## gray tin (Sn), -0.5% biaxial strain in the (110) plane
GFN1-xTB (tight binding) results
softest optical mode frequency at q = 0 (negative if unstable): 214.6 1/cm

## cubic Cu₃TiS₄ (P4̄3m)
r2SCAN results
density: 3.77 g/cm3
energy relative to competing phases: 20 meV per atom
cohesive energy of the solid: 4.27 eV/atom
DOS(EF): 0.88 per eV per atom

## K2MnBAsO6 (P21)
r2SCAN+U results
bulk modulus: 39 GPa

## tetragonal Mg₂IrPt₉ (P4/mmm)
r2SCAN results
⟨q_Bader⟩(Mg): 1.66 e
⟨q_Bader⟩(Ir): 0.19 e
⟨q_Bader⟩(Pt): -0.39 e

## MoTe2O7 (P21/c)
r2SCAN+rVV10 with independent particles and HSE06's gap, at 589 nm results
double refraction at 589 nm (if that is longer than the direct-gap wavelength): 0.105
index of refraction at λ = 589 nm (if hν is below the direct bandgap): 2.27

## Ga3NPAs (Cm), Sb substituting for As (site 1 of 2), 1 in 6
r2SCAN+D3(BJ) results
density of states N(E) averaged over approximately EF ± 0.4 eV: 0.031 states/eV per atom

## MgCu2-type ErAl₂
r2SCAN results
lightness in the CIE L*a*b* color space: 84
a* value: -3
b*: 4
C*: 5

## tetragonal CaLaY (P4/nmm)
r2SCAN results
maximum sphere-projected spin moment: 0.09 μ_B